| crystal | space group | case | experiment | theory | remark | result |
|---|---|---|---|---|---|---|
| hexagonal Cu1 La3 S7 Zr1 | P6₃ | -2.4% equibiaxial strain in (101̄0) | - | DFT (PBEsol) | - | V/N 22.3 Å³/atom |
| tetragonal plutonium oxybromide | P4/nmm | - | - | r2SCAN+U | - | Pu atomic magnetic moment μ(Pu) 4.34 μB; O atomic magnetic moment μ(O) -0.04 μB |
| PdSe2S2 | P-1 | - | - | DFT (r2SCAN) | - | Fermi-level density of states 0.45 per eV per atom |
| Rb2Cr2O(AsO4)2 | Pnma | - | - | r2SCAN+U | - | average net Bader charge per Rb atom 0.89 e; average net Bader charge per Cr atom 1.91 e; average net Bader charge per As atom 2.80 e; average net Bader charge per O atom -1.24 e |
| orthorhombic As2 Ba1 Cd1 Rb2 | Pmc2₁ | - | - | r2SCAN+rVV10 | - | calculated band gap 0.50 eV |
| trigonal As2 C2 Hf3 Ta1 | P3m1 | - | - | DFT (r2SCAN) | metallic, and in good metals electrons carry most of the heat | B/G ratio 1.58; longitudinal speed of sound 5.44 km s⁻¹; transverse sound velocity 3.19 km s⁻¹; vm 3.54 km s⁻¹; Debye temp. 424 K; minimal lattice thermal conductivity (k_min) 1.1 W/(m·K) |
| tetragonal Br6 In1 Se1 Tl1 | I4̄ | - | - | DFT (PBEsol) | - | V/N 29.6 Å³/atom |
| monoclinic O7 Se4 | P2₁ | - | - | r2SCAN+rVV10 | - | calculated density 4.28 g/cm³; crystal binding energy relative to isolated atoms 3.44 eV per atom |
| orthorhombic lead(II) oxide | Cmcm | - | - | r2SCAN+rVV10 | - | hole density-of-states effective mass 1.5 mₑ; effective density of states in the valence band at 300 K 4.4e+19 per cm³; valence-band separation Ev1 − Ev2 1.08 eV |
| trigonal Co1 In2 Ni2 | P3̄m1 | - | - | PBEsol+DMFT | - | maximum long-time d-shell magnetic moment in the paramagnetic phase 1.772 μB; maximum instantaneous local moment of a d shell 1.925 μB |
| monoclinic Cd1 Cl8 In2 Np1 | P2/m | - | - | r2SCAN+U | - | net spin moment 0.00 Bohr magnetons per atom |
| tetragonal Al1 Pd2 Pt1 | I4/mcm | - | - | DFT (r2SCAN) | - | imaginary part of the interband dielectric function at 3 eV 13; imaginary part of the interband dielectric function at 5 eV 5.8 |
| LiP7 | I41/acd | - | - | DFT (r2SCAN) | - | energy above hull (E_hull) 0.0 meV per atom; crystal binding energy relative to isolated atoms 3.36 eV per atom; calculated density 2.17 g/cm³ |
| tetragonal lithium hydroxide | P4/nmm | - | formation enthalpy = -484.9 kJ/mol (tetragonal, 298 K) | BLYP | - | formation energy per atom -1.64 eV per atom |
| trigonal B2 Ba1 O6 Pb2 | P3̄ | - | - | r2SCAN+rVV10 shifted to the HSE06 gap | - | ordinary index no at 589 nm (E ⊥ c) 1.91; refractive index for 589 nm light polarised parallel to the c-axis 1.84 |
| rhombohedral B2 Mo1 O6 W1 | R3̄ | - | - | r2SCAN+U | - | net spin moment 0.00 Bohr magnetons per atom |